| formula | symmetry | functional | remark | result |
|---|---|---|---|---|
| In$_{7}$Sb$_{3}$Te$_{6}$ | C2, monoclinic | hybrid DFT (HSE06) | - | volume of the unit cell (32 atoms) 1151 Å³ |
| CrNaP$_{2}$S$_{7}$ | C2, monoclinic | PET-OMat-S (machine-learned potential) | - | volume of the unit cell (Z = 2) 561.3 Å³ |
| Ga$_{2}$Hf$_{5}$Ir | I4/mmm, tetragonal | hybrid DFT (HSE06) | - | volume of the unit cell 300.5 Å³; number of formula units Z 2 |
| LiYbSb | Pnma | r²SCAN+rVV10 | - | volume of the unit cell 278.5 Å³; number of atoms in the cell 12 |
| Ca3TlN | Pm-3m | r²SCANh | - | volume of the unit cell (Z = 1) 118.8 Å³ |
| Si$_{3}$Sn$_{2}$ | Cm, monoclinic | DFT-PBEsol | - | volume of the unit cell 506.2 Å³; number of formula units Z 4; volume per atom 25.31 Å³ |
| CuPtZr$_{4}$ | I422, tetragonal | DFT-PBEsol | - | volume of the unit cell 228.2 Å³; number of atoms in the cell 12; volume per atom 19.02 Å³ |
| BaBiHMg | P3m1, trigonal | hybrid DFT (HSE06) | - | volume of the unit cell (4 atoms) 106.8 Å³ |
| NiPdPt$_{10}$ | Cm, monoclinic | DFT (r2SCAN) | doubtful | volume of the unit cell 363.8 Å³; number of formula units Z 2 |
| SrMgMn2O5 | Pmmm | DFT-PBEsol | not the ground state | volume of the unit cell (Z = 1) 103.1 Å³ |
| Rb2CuAuI2Br4 | Fmmm | DFT (r2SCAN) | - | volume of the unit cell (40 atoms) 1381 Å³ |
| As$_{8}$Ge$_{7}$Se$_{8}$Si | Fdd2, orthorhombic | r²SCAN+rVV10 | - | volume of the unit cell 4906 Å³; number of formula units Z 8 |
| layered lithium cobaltate | - | vdW-DF-C09 | - | volume of the unit cell (hexagonal axes, Z = 3) 95.83 Å³ |
| GeO$_{14}$Si$_{3}$Y$_{4}$ | P2$_{1}$, monoclinic | SevenNet-0+D3(BJ) (machine-learned potential) | - | volume of the unit cell 551.8 Å³; number of formula units Z 2 |
| BiLi$_{7}$O$_{2}$ | Fd$\bar{3}$m, cubic | DFT (r2SCAN) | - | volume of the unit cell (80 atoms) 976.8 Å³ |
| CaSe | P6$_{3}$/mmc, hexagonal | MS1 | - | volume of the unit cell 131.4 Å³; number of formula units Z 2 |
| orthorhombic PdS2 | Pbca | DFT-PBEsol | - | volume of the unit cell 226.8 Å³; number of formula units Z 4; volume per atom 18.90 Å³ |
| C₉H₇AgN₂ | P2₁, monoclinic | r²SCAN+rVV10 | - | volume of the unit cell (Z = 4) 785.8 Å³ |
| HfNb2C3 | C2/m | DFT-PBE | - | volume of the unit cell (24 atoms) 279.5 Å³ |
| Co$_{4}$Li$_{3}$MgO$_{8}$ | R$\bar{3}$m, rhombohedral | r²SCAN+U | - | volume of the unit cell (hexagonal axes, 48 atoms) 405.6 Å³ |
| Au$_{3}$Co | P4/mmm, tetragonal | EAM (force field) | not the ground state | volume of the unit cell 61.94 Å³; number of atoms in the cell 4 |
| Ba$_{3}$O$_{9}$TiZr$_{2}$ | P4/mmm, tetragonal | DFT-PBEsol | - | volume of the unit cell (Z = 1) 209.6 Å³ |
| CGe$_{3}$Sn$_{8}$ | P3m1, trigonal | GFN1-xTB (tight binding) | doubtful: it relaxed to a cell whose proportions differ from the given one's by over 8% | volume of the unit cell (Z = 1) 325.9 Å³; volume per atom 27.15 Å³ |
| CaPb$_{2}$Se$_{3}$SrTe | Pm, monoclinic | DFT-PBEsol | - | volume of the unit cell 237.0 Å³; number of atoms in the cell 8; volume per atom 29.62 Å³ |